Simulation summary

Crystal; Symmetry; Functional; Result
cubic LaH2; -; r2SCAN+D3; unit-cell volume (Z = 4) 179.3 Å³
C1 S2; Cmce, No. 64; rVV10; "unit-cell volume 295.1 Å³; number of atoms in the cell 12"
Cd1 P2; I4122, No. 98; PBEsol; "unit-cell volume 260.6 Å³; number of formula units Z 4"
I4 Mn1 Ti1; P-3m1, No. 164; r2SCAN+U+rVV10; unit-cell volume (Z = 1) 205.0 Å³
Al1 Bi1 La2 O6; C2/m, No. 12; r2SCAN; "unit-cell volume 275.0 Å³; number of formula units Z 2"
P1 W1; P-6m2, No. 187; PET-OMat-S (machine-learned potential); unit-cell volume (Z = 1) 29.20 Å³
Nd1 Rb1 S2; R-3m, No. 166; r2SCAN+rVV10; "unit-cell volume (hexagonal axes) 348.5 Å³; number of atoms in the cell 12"
Hg2 Nb2 O7; Fd-3m, No. 227; r2SCAN; "unit-cell volume (88 atoms) 1152 Å³; volume per atom 13.09 Å³"